First-principles data

Q: What does r2SCAN+rVV10 give for In₂Cd₃Cl₈ (C2/m, #12)?
A: The Cd 4d orbital occupancy per atom is 10, the normalized first moment of the occupied Cd 4d projected density of states about the VBM is -7.71 eV, the In 5s orbital occupancy per atom is 2.0, the normalized first moment of the occupied In 5s projected density of states about the VBM is -1.76 eV, the In 5p orbital occupancy per atom is 0.7 and the Cl 3p orbital occupancy per atom is 5.6.

Task: estimate the r2SCAN+rVV10 result for C11H14N2O5 (P-1).
Answer: N 2p orbital occupancy per atom 2.7 and normalized first moment of the occupied N 2p projected density of states about the VBM -5.94 eV

Task: estimate the r2SCAN result for BiLuO₃ (Pnma, #62).
Answer: Lu 5d orbital occupancy per atom 1.2, normalized first moment of the occupied Lu 5d projected density of states about the VBM -3.36 eV, Lu 4f orbital occupancy per atom 14, normalized first moment of the occupied Lu 4f projected density of states about the VBM -2.28 eV, Bi 6s orbital occupancy per atom 1.7 and normalized first moment of the occupied Bi 6s projected density of states about the VBM -8.13 eV

Task: estimate the r2SCAN result for MgSrGe (P4/nmm, #129).
Answer: Ge 4s orbital occupancy per atom 1.7, band center ε_4s − EF of occupied Ge states -8.31 eV, Ge 4p orbital occupancy per atom 4.5 and band center ε_4p − EF of occupied Ge states -2.01 eV

Task: estimate the r2SCAN+U result for NiGeIrO₆ (P3̄1c, #163).
Answer: Ni 3d orbital occupancy per atom 8.1, normalized first moment of the occupied Ni 3d projected density of states about the VBM -3.14 eV, Ge 4s orbital occupancy per atom 0.6, normalized first moment of the occupied Ge 4s projected density of states about the VBM -7.94 eV, Ge 4p orbital occupancy per atom 0.8 and normalized first moment of the occupied Ge 4p projected density of states about the VBM -5.57 eV

Task: estimate the r2SCAN result for MgY₂La₂ (C2/m, #12).
Answer: La 5d orbital occupancy per atom 2.6, band center ε_5d − EF of occupied La states -0.99 eV, La 4f orbital occupancy per atom 0.1, band center ε_4f − EF of occupied La states -0.50 eV, Y 4d orbital occupancy per atom 2.0 and band center ε_4d − EF of occupied Y states -0.85 eV

Q: What does r2SCAN give for Pt₄Ti₃Sb₄ (I4̄2m, #121)?
A: The Ti 3d orbital occupancy per atom is 2.8, the normalized first moment of the occupied Ti 3d projected density of states about the VBM is -1.96 eV, the Pt 5d orbital occupancy per atom is 9.0, the normalized first moment of the occupied Pt 5d projected density of states about the VBM is -3.99 eV, the Sb 5s orbital occupancy per atom is 1.6 and the normalized first moment of the occupied Sb 5s projected density of states about the VBM is -9.76 eV.

Task: estimate the r2SCAN result for V₄SnSe₈ (F4̄3m, #216).
Answer: Sn 5s orbital occupancy per atom 1.4, band center ε_5s − EF of occupied Sn states -8.48 eV, Sn 5p orbital occupancy per atom 2.0, V 3d orbital occupancy per atom 3.7, band center ε_3d − EF of occupied V states -2.00 eV and Se 4p orbital occupancy per atom 4.5

Q: What does r2SCAN give for Ru₃La₂ (Cmce, #64)?
A: The La 5d orbital occupancy per atom is 2.1, the band center ε_5d − EF of occupied La states is -2.30 eV, the La 4f orbital occupancy per atom is 0.2, the band center ε_4f − EF of occupied La states is -1.69 eV, the Ru 4d orbital occupancy per atom is 7.3 and the band center ε_4d − EF of occupied Ru states is -2.45 eV.

Q: What does r2SCAN+rVV10 give for Sr6Ge2ON (Fm-3m)?
A: The Ge 4s orbital occupancy per atom is 1.7, the band center ε_4s − EF of occupied Ge states is -6.89 eV, the Ge 4p orbital occupancy per atom is 4.2, the band center ε_4p − EF of occupied Ge states is -0.58 eV, the O 2p orbital occupancy per atom is 5.4 and the band center ε_2p − EF of occupied O states is -3.42 eV.

Q: What does r2SCAN give for ZrRh6In5 (Cmmm)?
A: The In 5p orbital occupancy per atom is 2.0 and the band center ε_5p − EF of occupied In states is -4.04 eV.

Q: What does r2SCAN give for HfIn₂BaF₈ (P2/m, #10)?
A: The Ba 5p orbital occupancy per atom is 5.9, the normalized first moment of the occupied Ba 5p projected density of states about the VBM is -11.63 eV, the In 5s orbital occupancy per atom is 1.8, the normalized first moment of the occupied In 5s projected density of states about the VBM is -1.60 eV, the In 5p orbital occupancy per atom is 0.4 and the normalized first moment of the occupied In 5p projected density of states about the VBM is -4.18 eV.

Q: What does r2SCAN give for TcBa₂LiN₄ (P2₁/m, #11)?
A: The Ba 5p orbital occupancy per atom is 5.9, the normalized first moment of the occupied Ba 5p projected density of states about the VBM is -11.63 eV, the Tc 4d orbital occupancy per atom is 4.8, the normalized first moment of the occupied Tc 4d projected density of states about the VBM is -3.90 eV, the N 2p orbital occupancy per atom is 4.3 and the normalized first moment of the occupied N 2p projected density of states about the VBM is -1.84 eV.

Q: What does r2SCAN+rVV10 give for Tl3BiSn2Te6 (C2/m)?
A: The Sn 5s orbital occupancy per atom is 1.7, the band center ε_5s − EF of occupied Sn states is -6.45 eV, the Sn 5p orbital occupancy per atom is 2.1, the Te 5s orbital occupancy per atom is 1.8, the band center ε_5s − EF of occupied Te states is -11.01 eV and the Te 5p orbital occupancy per atom is 4.3.

Task: estimate the r2SCAN+rVV10 result for (N₂H₅)₂(C₆O₄Cl₂) (P2₁/c, #14).
Answer: N 2p orbital occupancy per atom 3.8, normalized first moment of the occupied N 2p projected density of states about the VBM -6.96 eV, Cl 3p orbital occupancy per atom 5.1 and normalized first moment of the occupied Cl 3p projected density of states about the VBM -3.86 eV

Task: estimate the r2SCAN result for Ag₃Ni₂La₄ (P2/m, #10).
Answer: La 5d orbital occupancy per atom 2.4, band center ε_5d − EF of occupied La states -1.86 eV, La 4f orbital occupancy per atom 0.2, band center ε_4f − EF of occupied La states -1.62 eV, Ni 3d orbital occupancy per atom 8.9 and band center ε_3d − EF of occupied Ni states -1.90 eV

Task: estimate the r2SCAN+rVV10 result for KBeGaBr4 (P21/m).
Answer: K 3p orbital occupancy per atom 6.0, normalized first moment of the occupied K 3p projected density of states about the VBM -12.24 eV, Ga 4s orbital occupancy per atom 1.9, normalized first moment of the occupied Ga 4s projected density of states about the VBM -2.57 eV, Ga 4p orbital occupancy per atom 0.8 and Br 4p orbital occupancy per atom 5.4

Task: estimate the r2SCAN result for Y₂CaS₄ (Pnma, #62).
Answer: Y 4d orbital occupancy per atom 1.7, S 3p orbital occupancy per atom 4.9 and normalized first moment of the occupied S 3p projected density of states about the VBM -1.88 eV

Task: estimate the r2SCAN result for La2Sc2O5 (Imma).
Answer: O 2p orbital occupancy per atom 4.9 and band center ε_2p − EF of occupied O states -5.60 eV

Q: What does r2SCAN+U+rVV10 give for CoMgKCl₅ (C2/c, #15)?
A: The K 3p orbital occupancy per atom is 6.0, the normalized first moment of the occupied K 3p projected density of states about the VBM is -11.27 eV, the Co 3d orbital occupancy per atom is 7.2, the normalized first moment of the occupied Co 3d projected density of states about the VBM is -2.68 eV, the Cl 3p orbital occupancy per atom is 5.7 and the normalized first moment of the occupied Cl 3p projected density of states about the VBM is -1.60 eV.

Task: estimate the r2SCAN result for Al₅ZnY₆ (Cmmm, #65).
Answer: Y 4d orbital occupancy per atom 2.3, band center ε_4d − EF of occupied Y states -2.00 eV, Zn 3d orbital occupancy per atom 9.9, band center ε_3d − EF of occupied Zn states -7.30 eV, Al 3p orbital occupancy per atom 2.2 and band center ε_3p − EF of occupied Al states -2.11 eV

Task: estimate the r2SCAN+rVV10 result for RbUOBr4 (C2/m).
Answer: O 2p orbital occupancy per atom 4.4, normalized first moment of the occupied O 2p projected density of states about the VBM -3.75 eV, Br 4p orbital occupancy per atom 5.3 and normalized first moment of the occupied Br 4p projected density of states about the VBM -1.71 eV

Task: estimate the r2SCAN result for GaBa₆Si₂ (Immm, #71).
Answer: Si 3p orbital occupancy per atom 4.0 and band center ε_3p − EF of occupied Si states -1.29 eV

Q: What does r2SCAN+rVV10 give for K₃TeCl (P2₁/m, #11)?
A: The Cl 3p orbital occupancy per atom is 5.8 and the normalized first moment of the occupied Cl 3p projected density of states about the VBM is -3.56 eV.

Q: What does r2SCAN give for SrNiIn2 (Cmcm)?
A: The Ni 3d orbital occupancy per atom is 9.0, the band center ε_3d − EF of occupied Ni states is -1.48 eV, the In 5s orbital occupancy per atom is 1.3, the band center ε_5s − EF of occupied In states is -5.53 eV, the In 5p orbital occupancy per atom is 2.5 and the band center ε_5p − EF of occupied In states is -2.18 eV.

Task: estimate the r2SCAN+rVV10 result for ZrGa₃I₇ (Cm, #8).
Answer: Ga 4s orbital occupancy per atom 1.9, normalized first moment of the occupied Ga 4s projected density of states about the VBM -4.10 eV, Ga 4p orbital occupancy per atom 1.1, Zr 4d orbital occupancy per atom 2.7, I 5p orbital occupancy per atom 5.2 and normalized first moment of the occupied I 5p projected density of states about the VBM -2.63 eV

Task: estimate the r2SCAN result for ZnYPO (P4/nmm, #129).
Answer: O 2p orbital occupancy per atom 4.9 and normalized first moment of the occupied O 2p projected density of states about the VBM -4.01 eV

Task: estimate the r2SCAN result for ZnRh₄Hf₂Sc (R3̄m, #166).
Answer: Sc 3d orbital occupancy per atom 1.8, band center ε_3d − EF of occupied Sc states -3.22 eV, Hf 5d orbital occupancy per atom 2.9, band center ε_5d − EF of occupied Hf states -3.39 eV, Rh 4d orbital occupancy per atom 8.4 and band center ε_4d − EF of occupied Rh states -3.33 eV

Task: estimate the r2SCAN+U result for FeMg₂SbO₆ (P2₁/m, #11).
Answer: Fe 3d orbital occupancy per atom 5.6, normalized first moment of the occupied Fe 3d projected density of states about the VBM -5.58 eV, Sb 5s orbital occupancy per atom 0.7, normalized first moment of the occupied Sb 5s projected density of states about the VBM -8.56 eV, Sb 5p orbital occupancy per atom 1.1 and normalized first moment of the occupied Sb 5p projected density of states about the VBM -5.26 eV

Task: estimate the r2SCAN result for Hf₁₀C₉ (C2/c, #15).
Answer: Hf 5d orbital occupancy per atom 2.8, C 2p orbital occupancy per atom 3.4 and band center ε_2p − EF of occupied C states -3.09 eV

Q: What does r2SCAN give for PaScGe₂O₈ (I4̄m2, #119)?
A: The Ge 4s orbital occupancy per atom is 0.6, the normalized first moment of the occupied Ge 4s projected density of states about the VBM is -6.65 eV, the Ge 4p orbital occupancy per atom is 0.9, the normalized first moment of the occupied Ge 4p projected density of states about the VBM is -3.71 eV, the O 2p orbital occupancy per atom is 4.9 and the normalized first moment of the occupied O 2p projected density of states about the VBM is -2.04 eV.

Task: estimate the r2SCAN result for YPd8In2 (C2/m).
Answer: In 5p orbital occupancy per atom 2.0 and band center ε_5p − EF of occupied In states -3.65 eV